Simulation summary

According to r2SCAN+U, YNiCoO4 [P21/c] has a D_calc of 6.41 g/cm^3 and an E_compound − E_competing phases of 83 meV atom⁻¹.
At the r2SCAN+rVV10 with HSE06 band edges level, CdTe(110) (F-43m) deposited on InGaAs2(112) (P-4m2) [zincblende (110)] shows a valence band offset ΔE_v (positive if lower in InGaAs2) of -0.510 eV and a conduction band offset ΔE_c (positive if lower in InGaAs2) of 0.222 eV.